Compound & Symmetry & Method & Remark & ε$_{s}$ \\
\hline
ordered Cd$_{0.5}$Zn$_{0.5}$S$_{0.5}$Se$_{0.5}$ & No. 156 & DFT (PBEsol) & doubtful & 9.9 \\
Bi$_{4}$Ni$_{4}$Ti$_{3}$ & No. 121 & DFT (r2SCAN) & - & 28.9 \\